Ta2Te2S (P21/m); DFT (PBEsol); logarithmic average phonon frequency ω_log with spin-orbit coupling 12.2 meV; intrinsic London penetration depth including spin-orbit interaction 128 nm; ξ0 (clean limit, with SOC) 208 nm; Fermi-surface variation of the superconducting energy gap Δ, spin-orbit interaction included 81 %; λ⟨ω²⟩ with SOC 180 meV²